compound, space group, theory, remark, result
tetragonal NaZn9Ga2, "I4_1/amd, No. 141", r2SCAN meta-GGA, -, total magnetic moment per formula unit 0.00 μB
orthorhombic Sc2Ti2V3W5B8C4, "Amm2, No. 38", DFT (PBEsol), -, total magnetic moment per formula unit 0.00 μB
ZrTaC, P3m1, r2SCAN meta-GGA, -, total spin moment 0.60 μB/formula unit
monoclinic Zr3TeO8, "P2_1, No. 4", r2SCAN meta-GGA, -, total magnetic moment per formula unit 0.00 μB
hexagonal potassium hexafluorouranate(IV), "P-62m, No. 189", r2SCAN+U, -, total magnetic moment 0.00 μB per formula unit
tetragonal Ag4TeS5, "I4/m, No. 87", r2SCAN+rVV10, -, magnetic moment 0.00 μB per formula unit
Sm5Co7BH9, P4/nmm, r2SCAN meta-GGA, 4f moments left out; the magnetic order is undecided, total magnetic moment 12.19 μB per formula unit
orthorhombic WCo5P3, "Amm2, No. 38", r2SCAN meta-GGA, -, net moment 3.65 μB/formula unit